Computed values

compound & space group & functional & result \\
\hline
aluminum selenide & Cc, no. 9 & HSE & unit cell volume (20 atoms) 509.1 Å³; volume per atom 25.46 Å³ \\
HgZnS2 & R3m & SevenNet-l3i5+D3(BJ) (machine-learned potential) & unit cell volume (hexagonal axes) 543.0 Å³; number of formula units Z 6 \\
Hg$_{2}$SeTe & R3m, no. 160 & r²SCAN & unit cell volume (hexagonal axes) 392.0 Å³; number of formula units Z 3 \\
(NH4)2SiF6 & Fm-3m & rev-vdW-DF2 & unit cell volume 650.1 Å³; number of formula units Z 4 \\